Computed values

r²SCAN predicts that Y2Ag2Zn (P4/mbm, No. 127) has a G of 13.3 GPa, a Young's modulus (Y) of 37.5 GPa, a negative ratio of transverse to axial strain of 0.41, a mass per unit volume of 6.66 g/cc, a B of 69.7 GPa and a universal anisotropy factor AU of 0.40.
r²SCAN predicts that Rb4LiZn3F12 (Im-3m, No. 229) has a G of 30.6 GPa, a Young's modulus (Y) of 78.7 GPa, a negative ratio of transverse to axial strain of 0.29, a mass per unit volume of 4.66 g/cc, a B of 61.6 GPa and a universal anisotropy factor AU of 0.62.
r²SCAN gives Cr4SiSe8 (F-43m, No. 216) a G of 30 GPa and a Young's modulus (Y) of 76 GPa.
r²SCAN gives SrHf(BO3)2 (R-3, No. 148) a G of 50.7 GPa, a Young's modulus (Y) of 132 GPa, a negative ratio of transverse to axial strain of 0.30, a mass per unit volume of 5.25 g/cc, a B of 104 GPa and a universal anisotropy factor AU of 2.1.
r²SCAN predicts that NbMoIr2 (P4/mmm, No. 123) has a G of 147 GPa, a Young's modulus (Y) of 379 GPa, a negative ratio of transverse to axial strain of 0.29, a mass per unit volume of 15.6 g/cc, a B of 303 GPa and a universal anisotropy factor AU of 0.85.
PBEsol predicts that Sc6GeSe5 (C2/m) has a G of 49 GPa and a Young's modulus (Y) of 125 GPa.
r2SCAN+rVV10 gives GdPtBi (F-43m) a G of 45.5 GPa, a Young's modulus (Y) of 118 GPa, a negative ratio of transverse to axial strain of 0.30, a mass per unit volume of 12.3 g/cc, a B of 99.2 GPa and a universal anisotropy factor AU of 0.02.
r²SCAN predicts that KSr3Nb4O12 (Im-3m) has a G of 99 GPa and a Young's modulus (Y) of 251 GPa.
r²SCAN predicts that Zr3Co5Ni16 (P-43m, No. 215) has a G of 93 GPa and a Young's modulus (Y) of 241 GPa.
r²SCAN gives Cu2Au8In (C2/m, No. 12) a G of 21.8 GPa, a Young's modulus (Y) of 62.1 GPa, a negative ratio of transverse to axial strain of 0.43, a mass per unit volume of 16.3 g/cc, a B of 140 GPa and a universal anisotropy factor AU of 1.4.
r²SCAN predicts that Ba2Ag5Zn3 (P-4m2, No. 115) has a G of 13.9 GPa, a Young's modulus (Y) of 38.3 GPa, a negative ratio of transverse to axial strain of 0.38, a mass per unit volume of 7.11 g/cc, a B of 51.4 GPa and a universal anisotropy factor AU of 1.7.
r²SCAN gives BiMgO3 (R3) a G of 58.7 GPa, a Young's modulus (Y) of 152 GPa, a negative ratio of transverse to axial strain of 0.29, a mass per unit volume of 7.41 g/cc, a B of 122 GPa and a universal anisotropy factor AU of 0.27.
r²SCAN predicts that ScCo4P2 (P42/mnm, No. 136) has a G of 103 GPa, a Young's modulus (Y) of 263 GPa, a negative ratio of transverse to axial strain of 0.27, a mass per unit volume of 6.84 g/cc, a B of 190 GPa and a universal anisotropy factor AU of 0.22.
r2SCAN+U predicts that Ca4V3O7 (Immm, No. 71) has a G of 77 GPa and a Young's modulus (Y) of 192 GPa.
r2SCAN+rVV10 gives Y2SnSb (Cmcm) a G of 37.8 GPa, a Young's modulus (Y) of 95.5 GPa, a negative ratio of transverse to axial strain of 0.26, a mass per unit volume of 6.10 g/cc, a B of 67.2 GPa and a universal anisotropy factor AU of 1.6.
r²SCAN predicts that WCr3Pt4 (C2/m, No. 12) has a G of 79 GPa and a Young's modulus (Y) of 209 GPa.
r²SCAN predicts that Mg2AgAu3 (P4/mmm) has a G of 25.0 GPa, a Young's modulus (Y) of 69.3 GPa, a negative ratio of transverse to axial strain of 0.39, a mass per unit volume of 11.9 g/cc, a B of 102 GPa and a universal anisotropy factor AU of 8.9.
r²SCAN predicts that Y2ZrN3 (I4/mmm) has a G of 144 GPa, a Young's modulus (Y) of 346 GPa, a negative ratio of transverse to axial strain of 0.20, a mass per unit volume of 6.31 g/cc, a B of 194 GPa and a universal anisotropy factor AU of 0.02.
r2SCAN+rVV10 gives Ag2S (silver sulfide) (Cmcm, No. 63) a G of 10 GPa and a Young's modulus (Y) of 29 GPa.
r²SCAN gives Fe18Al20Ge (P2/m) a G of 64 GPa and a Young's modulus (Y) of 160 GPa.
r2SCAN+U+rVV10 gives C3H3MnNaO6 (P213, No. 198) a G of 10.8 GPa, a Young's modulus (Y) of 26.4 GPa, a negative ratio of transverse to axial strain of 0.23, a mass per unit volume of 1.90 g/cc, a B of 16.0 GPa and a universal anisotropy factor AU of 0.43.
r²SCAN gives Ti(AsO4)F (C2/c, No. 15) a G of 48.9 GPa, a Young's modulus (Y) of 117 GPa, a negative ratio of transverse to axial strain of 0.20, a mass per unit volume of 3.81 g/cc, a B of 48.9 GPa and a universal anisotropy factor AU of 2.5.
r2SCAN+U gives V3MoO6 (Pna21, No. 33) a G of 55 GPa and a Young's modulus (Y) of 148 GPa.
r2SCAN+rVV10 predicts that CsTl2LaSeS2 (P21/m, No. 11) has a G of 9.7 GPa and a Young's modulus (Y) of 25.1 GPa.
r²SCAN gives Y2TiIr4Si3 (P-4m2, No. 115) a G of 66.3 GPa, a Young's modulus (Y) of 178 GPa, a negative ratio of transverse to axial strain of 0.34, a mass per unit volume of 10.5 g/cc, a B of 186 GPa and a universal anisotropy factor AU of 0.28.
r²SCAN predicts that Pd4Pt3 (C2/m, No. 12) has a G of 48.8 GPa, a Young's modulus (Y) of 136 GPa, a negative ratio of transverse to axial strain of 0.39, a mass per unit volume of 15.6 g/cc, a B of 212 GPa and a universal anisotropy factor AU of 3.1.
r²SCAN gives Ba2Pd(AsO4)2 (C2/m, No. 12) a G of 20.7 GPa, a Young's modulus (Y) of 55.5 GPa, a negative ratio of transverse to axial strain of 0.34, a mass per unit volume of 4.79 g/cc, a B of 55.9 GPa and a universal anisotropy factor AU of 2.4.
r²SCAN predicts that Mn2Ni5Ge (Pbam) has a G of 80 GPa and a Young's modulus (Y) of 208 GPa.
r²SCAN gives Sr2CrN3 (Cmcm, No. 63) a G of 46.0 GPa, a Young's modulus (Y) of 119 GPa, a negative ratio of transverse to axial strain of 0.30, a mass per unit volume of 4.58 g/cc, a B of 97.9 GPa and a universal anisotropy factor AU of 0.64.
r²SCAN predicts that Zn2GaV3O11 (P-1, No. 2) has a G of 41.9 GPa, a Young's modulus (Y) of 114 GPa, a negative ratio of transverse to axial strain of 0.36, a mass per unit volume of 4.31 g/cc, a B of 136 GPa and a universal anisotropy factor AU of 0.28.
r²SCAN gives TaNbCo6 (Fm-3m, No. 225) a G of 88 GPa and a Young's modulus (Y) of 236 GPa.
r2SCAN+rVV10 predicts that ZnInGaTeS3 (P1) has a G of 22.7 GPa, a Young's modulus (Y) of 58.2 GPa, a negative ratio of transverse to axial strain of 0.28, a mass per unit volume of 4.54 g/cc, a B of 43.2 GPa and a universal anisotropy factor AU of 1.4.